DFT results

compound  method  remark  vibrational entropy at 300 K [k_B per atom]  zero-point energy [meV/atom]
amorphous Si40Se52Te8  r2SCAN+rVV10  a learned potential made the glass  4.05  40.6
a-Hf₀.₇₇Si₀.₁₅Zr₀.₀₈O₀.₉₅₉N₀.₆₉₄  r2SCAN+rVV10  a learned potential made the glass  2.36  73.4
Fe₇₉W₇B₁₄ amorphous alloy (at.%)  r2SCAN meta-GGA  a learned potential made the glass  3.21  44.6
a-(In₂O₃)₀.₄₆₇(Al₂O₃)₀.₂(ZnO)₀.₃₃₃  r2SCAN+rVV10  a learned potential made the glass  2.45  66.9